First-principles data

r2SCAN+rVV10 run on YLaCa2Te4 (P2/m, No. 10) finished: elastic constant (C46) = 19.2 GPa
DFT (r2SCAN) run on Ru3ScC (Pm-3m, No. 221) finished: formation energy = -0.30 eV per atom
DFT (r2SCAN) run on Ru5V2HfB2 (P4/mbm, No. 127) finished: volume = 12.9 Å³ per atom
hybrid DFT (HSE06) run on CuK2Br2Cl2 (Fmmm, No. 69) finished: sizes of the largest moments within atomic spheres (Cu) = 0.58 μB